DFT results

- Ti-Nb-W-Ru compound Ti2Nb2WRu3 [P4mm], P4mm chemical order, 33% hetero-pairs: DFT (r2SCAN) near-Fermi-level density of states (DOS, window half-width ≈ 0.4 eV) 0.540 states/eV per atom, ΔE relative to the P4mm ordered structure (17% unlike pairs) -12.14 meV/atom